We ran PBEsol on AgAl2Te4 (P-42m, No. 111) and found that its unit cell volume (7 atoms) is 213.6 Å³.
When HfO2 (P4_2/nmc, No. 137) is calculated with PBEsol+SOC, the unit cell volume (6 atoms) is 64.82 Å³.
When LiMg2InTe4 (I-42m, No. 121) is calculated with r2SCAN+rVV10, the conventional cell volume is 529.4 Å³ and the number of formula units Z is 2.
We ran PBEsol on Hf2SiGeO8 (I-4) and found that its unit cell volume is 237.7 Å³, its number of atoms in the cell is 24 and its volume per atom is 9.903 Å³.
We ran PET-OMat-S (machine-learned potential) on Zn4GaAl (Pmmm, No. 47) and found that its volume of the conventional unit cell (6 atoms) is 96.72 Å³.
We ran vdW-DF-cx on Ti3Sn (Pm-3m, No. 221) and found that its unit cell volume (Z = 1) is 69.75 Å³.
We ran r2SCAN on PbSbO2I (P4/mmm, No. 123) and found that its unit cell volume (10 atoms) is 215.9 Å³ and its volume per atom is 21.59 Å³.
We ran PBE on Sc3GaN4 (P4/mmm, No. 123) and found that its unit cell volume is 89.06 Å³ and its number of formula units Z is 1.
We ran r2SCAN on Ti8C5 (R-3m, No. 166) and found that its volume of the unit cell (hexagonal axes) is 482.0 Å³ and its number of formula units Z is 3.
When TiNi2Si2Bi (Pm) is calculated with r2SCAN, the volume of the unit cell (72 atoms) is 1198 Å³.
We ran revPBE on ZrGe2SiO8 (Cmmm, No. 65) and found that its unit-cell volume (24 atoms) is 250.6 Å³.
We ran r2SCAN on KTa2W2N5 (P-6m2, No. 187) and found that its volume of the unit cell (10 atoms) is 112.3 Å³ and its volume per atom is 11.23 Å³.
We ran r2SCAN+rVV10 on Ag4Cr5S10 (C2/m, No. 12) and found that its unit cell volume is 722.8 Å³ and its number of formula units Z is 2.
We ran SevenNet-l3i5 (machine-learned potential) on PbNb2S6 (P-31m, No. 162) and found that its cell volume V (9 atoms) is 219.9 Å³.
We ran PET-MAD-S 1.6 (machine-learned potential) on ZnGeN2 (Ima2, No. 46) and found that its unit cell volume (Z = 4) is 214.1 Å³.
We ran r2SCAN on Mg3Fe13V8O32 (C2/m, No. 12) and found that its cell volume V is 1168 Å³ and its number of atoms in the cell is 112.
When ScNi2Cu2 (I4/mmm) is calculated with r2SCAN, the unit cell volume (Z = 2) is 127.8 Å³ and the volume per atom is 12.78 Å³.
We ran r2SCAN+rVV10 on CsIn2PuCl6 (P1) and found that its unit cell volume is 323.1 Å³, its number of atoms in the cell is 10 and its volume per atom is 32.31 Å³.
We ran r2SCAN on Fe5GaGe2 (I4/mmm, No. 139) and found that its cell volume V (16 atoms) is 205.8 Å³.
When TiSnS2Se2 (P1) is calculated with rVV10 (remark: doubtful: it relaxed to a cell whose proportions differ from the given one's by over 8%), the cell volume V is 141.9 Å³ and the number of atoms in the cell is 6.
When GaAlSb2 (P3m1) is calculated with PBE, the unit-cell volume is 121.6 Å³, the number of formula units Z is 1 and the volume per atom is 30.41 Å³.
We ran PET-MAD-S 1.6 (machine-learned potential) on PdZn (C2/m, No. 12) and found that its unit-cell volume is 112.9 Å³ and its number of formula units Z is 4.
When LiCuAl2SeTe3 (P1) is calculated with r2SCAN, the volume of the conventional unit cell (8 atoms) is 215.0 Å³.
We ran LDA on CdI2-type GeS2 and found that its cell volume V (3 atoms) is 55.92 Å³.
When Na2BeFeF6 (Immm) is calculated with r2SCAN+U, the unit cell volume is 215.6 Å³, the number of atoms in the cell is 20 and the volume per atom is 10.78 Å³.
We ran PET-OMat-S (machine-learned potential) on NbLi (Pm-3m, No. 221) and found that its unit-cell volume (2 atoms) is 30.67 Å³.
When W4SiGe7 (Imm2, No. 44) is calculated with vdW-DF3-opt1, the unit cell volume is 354.3 Å³, the number of atoms in the cell is 24 and the volume per atom is 14.76 Å³.
When EuZn2P2 (P-3m1) is calculated with r2SCAN+rVV10, the volume of the unit cell is 96.95 Å³ and the number of atoms in the cell is 5.
We ran r2SCAN+rVV10 on NiSb4Te7 (P-3m1) and found that its cell volume (12 atoms) is 359.4 Å³.
We ran BEEF-vdW on Ti4Bi2Sb5As (Amm2, No. 38) and found that its cell volume V (24 atoms) is 532.2 Å³.
When GeSi5 (P3m1) is calculated with PET-OMAD-S (machine-learned potential), the conventional cell volume is 244.9 Å³ and the number of atoms in the cell is 12.
When Sr2ThO4 (Pbam, No. 55) is calculated with r2SCAN, the volume of the unit cell is 238.7 Å³, the number of atoms in the cell is 14 and the volume per atom is 17.05 Å³.